First-principles data

| compound | space group | system | method | mean isomer shift against Ru metal [mm/s] |
|---|---|---|---|---|
| V5Ru6As | Immm, no. 71 | Mössbauer hyperfine parameters of 99Ru | r2SCAN | -0.07 |
| La3Ru3Zn | P21/m, no. 11 | Mössbauer hyperfine parameters of 99Ru | r2SCAN | 0.03 |
| CrRu3Ga2 | P4/mmm, no. 123 | Mössbauer hyperfine parameters of 99Ru | r2SCAN | -0.37 |